| crystal | symmetry | theory | result |
|---|---|---|---|
| Mg30ZnNiO32 | #123 | r2SCAN+U | total magnetic moment per atom 0.03 μB/atom |
| TlNiAsBr6 | #149 | hybrid DFT (HSE06) | magnitude of the largest Ni magnetic moment within atomic spheres 1.65 μB |